First-principles data

Task: estimate the PET-OMAD-S (machine-learned potential) result for ScTe in P-6m2.
Answer: second-order elastic constant C44 56.49 GPa, Poisson's ratio νH in the Hill approximation 0.217, longitudinal acoustic velocity (polycrystalline average) 4.759 km/s, polycrystalline transverse sound velocity 2.862 km/s and θD from elastic constants 325.2 K

Task: estimate the GGA-PBEsol result for Cu2As in Fm-3m.
Answer: second-order elastic constant C44 35.99 GPa, Poisson's ratio νH in the Hill approximation 0.394, longitudinal acoustic velocity (polycrystalline average) 4.460 km/s, polycrystalline transverse sound velocity 1.862 km/s and θD from elastic constants 255.0 K

Task: estimate the EAM (force field) result for Fe7Co9 in I4/mmm.
Answer: second-order elastic constant C44 94.49 GPa and Poisson's ratio νH in the Hill approximation 0.369

Task: estimate the MACE-MPA-0 (machine-learned potential) result for YTi2Al6 in P6/mmm.
Answer: second-order elastic constant C44 72.14 GPa, Poisson's ratio νH in the Hill approximation 0.214, longitudinal acoustic velocity (polycrystalline average) 6.716 km/s, polycrystalline transverse sound velocity 4.052 km/s and θD from elastic constants 515.2 K

Task: estimate the PET-OMAD-S (machine-learned potential) result for TiPdSi in P-6m2.
Answer: second-order elastic constant C44 69.22 GPa, highest phonon frequency at q = 0 for the cell used in the calculation 354.4 1/cm, Poisson's ratio νH in the Hill approximation 0.330, longitudinal acoustic velocity (polycrystalline average) 5.835 km/s, polycrystalline transverse sound velocity 2.937 km/s and θD from elastic constants 402.7 K

Q: What does PET-OMat-S (machine-learned potential) give for CaNi2Al in R-3m?
A: The second-order elastic constant C44 is 17.89 GPa, the Poisson's ratio νH in the Hill approximation is 0.290, the longitudinal acoustic velocity (polycrystalline average) is 4.950 km/s, the polycrystalline transverse sound velocity is 2.691 km/s and the θD from elastic constants is 339.8 K.

Q: What does GGA-PBEsol give for Cu2P in Fm-3m?
A: The second-order elastic constant C44 is 61.68 GPa, the direction-averaged Drude plasma frequency is 7.059 eV, the direction-averaged resistivity scaling figure of merit (ρ0λ) is 8.136 10⁻¹⁶ Ω m², the Poisson's ratio νH in the Hill approximation is 0.334, the longitudinal acoustic velocity (polycrystalline average) is 5.630 km/s and the polycrystalline transverse sound velocity is 2.812 km/s.

Q: What does SevenNet-l3i5 (machine-learned potential) give for MnCu3Al4 in P4/mmm?
A: The second-order elastic constant C44 is 38.85 GPa, the Poisson's ratio νH in the Hill approximation is 0.396, the longitudinal acoustic velocity (polycrystalline average) is 5.509 km/s, the polycrystalline transverse sound velocity is 2.282 km/s and the θD from elastic constants is 324.4 K.

Task: estimate the GGA-PBEsol result for ZnIn2SnN4 in I-4.
Answer: second-order elastic constant C44 88.07 GPa, Poisson's ratio νH in the Hill approximation 0.318, longitudinal acoustic velocity (polycrystalline average) 5.699 km/s, polycrystalline transverse sound velocity 2.945 km/s and θD from elastic constants 403.3 K

Task: estimate the SevenNet-0 (machine-learned potential) result for TaCo2Al3 in P4/mmm.
Answer: second-order elastic constant C44 79.31 GPa, Poisson's ratio νH in the Hill approximation 0.385, longitudinal acoustic velocity (polycrystalline average) 5.820 km/s, polycrystalline transverse sound velocity 2.514 km/s and θD from elastic constants 355.4 K

Q: What does PET-OMat-S (machine-learned potential) give for CoPt3 in P4/nmm?
A: The second-order elastic constant C44 is 73.12 GPa, the Poisson's ratio νH in the Hill approximation is 0.366, the longitudinal acoustic velocity (polycrystalline average) is 4.087 km/s, the polycrystalline transverse sound velocity is 1.878 km/s and the θD from elastic constants is 258.3 K.

Q: What does HSE06 give for MgY2Zn in Fm-3m?
A: The second-order elastic constant C44 is 46.10 GPa, the Poisson's ratio νH in the Hill approximation is 0.273, the longitudinal acoustic velocity (polycrystalline average) is 4.425 km/s, the polycrystalline transverse sound velocity is 2.474 km/s and the θD from elastic constants is 279.6 K.

Experiment gives MoO3 (Pnma) a Debye temperature of 340 K (calorimetric, specific heat).
Task: estimate the PET-OMAD-S (machine-learned potential) result for MoO3 in P4/nmm.
Answer: second-order elastic constant C44 40.01 GPa, Poisson's ratio νH in the Hill approximation 0.237, longitudinal acoustic velocity (polycrystalline average) 6.766 km/s, polycrystalline transverse sound velocity 3.972 km/s and θD from elastic constants 542.9 K

Task: estimate the SevenNet-l3i5 (machine-learned potential) result for LuCoH6 in R-3m.
Answer: second-order elastic constant C44 19.51 GPa, Poisson's ratio νH in the Hill approximation 0.371, longitudinal acoustic velocity (polycrystalline average) 4.701 km/s, polycrystalline transverse sound velocity 2.131 km/s and θD from elastic constants 373.2 K

Task: estimate the GGA-PBEsol result for PbVO2H in P4/mmm (remark: not the ground state; doubtful).
Answer: second-order elastic constant C44 54.33 GPa, Poisson's ratio νH in the Hill approximation 0.298, longitudinal acoustic velocity (polycrystalline average) 4.978 km/s, polycrystalline transverse sound velocity 2.672 km/s and θD from elastic constants 395.2 K

Q: What does MACE-MPA-0 (machine-learned potential) give for Zr2NbAg in P4/mmm?
A: The second-order elastic constant C44 is 34.60 GPa, the Poisson's ratio νH in the Hill approximation is 0.380, the longitudinal acoustic velocity (polycrystalline average) is 4.266 km/s, the polycrystalline transverse sound velocity is 1.878 km/s and the θD from elastic constants is 230.0 K.